Simulation summary

[MEAM (force field)] PtCu (space group I41/amd): unit cell volume = 108.7 Å³, number of formula units Z = 4
[r2SCAN meta-GGA] BeAl31As32 (space group P-43m): cell volume (64 atoms) = 1453 Å³, volume per atom = 22.71 Å³
[r2SCAN meta-GGA] Ba21OSe6S8F12 (space group P-31m): unit cell volume (48 atoms) = 1362 Å³
[r2SCAN+SOC] Ti₃NbAl₄ (space group C2/m): unit cell volume (16 atoms) = 258.8 Å³
[PET-MAD-S 1.6 (machine-learned potential)] Mg4Ga2N (space group I41/amd): volume of the unit cell (28 atoms) = 449.6 Å³, volume per atom = 16.06 Å³
[r2SCAN+rVV10] RbLuMg₂Se₄ (space group R3̄m): volume of the conventional unit cell (hexagonal axes) = 664.1 Å³, number of atoms in the cell = 24
[rev-vdW-DF2] GaBN₂ (space group P6̄m2): volume of the conventional unit cell (Z = 1) = 50.67 Å³, volume per atom = 12.67 Å³
[OFR2] Ni₂TaAl (space group Fm3̄m): cell volume V (16 atoms) = 207.5 Å³
[DFT (PBEsol)] YAgGa2Al (space group F222): conventional cell volume = 370.0 Å³, number of atoms in the cell = 20, volume per atom = 18.50 Å³
[r2SCAN meta-GGA] SrRhOsO₆ (space group P312): conventional cell volume = 124.2 Å³, number of formula units Z = 1
[SevenNet-0 (machine-learned potential)] MgCuAl₄O₈ (space group F4̄3m): volume of the conventional unit cell = 545.7 Å³, number of formula units Z = 4
[optB88-vdW] WIrO₄ (space group Cmmm): unit cell volume (Z = 2) = 135.6 Å³, volume per atom = 11.30 Å³
[SevenNet-l3i5 (machine-learned potential)] InGaAl2P4 (space group R3m): conventional cell volume (hexagonal axes, 24 atoms) = 530.4 Å³
[r2SCAN+rVV10] Sc4RuCo (space group I422): conventional cell volume (Z = 2) = 227.8 Å³, volume per atom = 18.98 Å³
[r2SCAN meta-GGA] Ti₆C₅Se (space group C2/m): volume of the unit cell (Z = 2) = 272.3 Å³, volume per atom = 11.34 Å³
[r2SCAN meta-GGA] PbWF₆ (space group Fm3̄m): cell volume V (Z = 4) = 690.6 Å³, volume per atom = 21.58 Å³
[r2SCAN meta-GGA] CaMg5Pd (space group Cmcm): unit cell volume = 636.2 Å³, number of atoms in the cell = 28
[r2SCAN meta-GGA] Nb₂Rh₃ (space group Immm): cell volume (Z = 2) = 153.8 Å³
[r2SCAN meta-GGA] InSe (space group I4/mcm): unit cell volume (Z = 8) = 453.1 Å³
[MACE-MPA-0 (machine-learned potential)] Sc₄PdAg (space group Cmmm): unit cell volume = 256.5 Å³, number of formula units Z = 2, volume per atom = 21.38 Å³
[r2SCAN meta-GGA] TlInSeS (space group R3m): volume of the unit cell (hexagonal axes) = 308.9 Å³, number of formula units Z = 3
[r2SCAN meta-GGA] Cm4TiO4Se4 (space group C2/m): cell volume (26 atoms) = 529.9 Å³
[r2SCAN meta-GGA] MgRu₅ (space group Pbcm): unit-cell volume (Z = 12) = 1037 Å³
[PET-OMAD-S (machine-learned potential)] Ga₇P₄As₃ (space group Cm): cell volume V (28 atoms) = 592.7 Å³